First-principles data

crystal & symmetry & functional & cell volume [Å³] & number of formula units Z \\
\hline
iridium germanide (IrGe$_4$) & No. 152 & DFT (r2SCAN) & 262.7 & 3 \\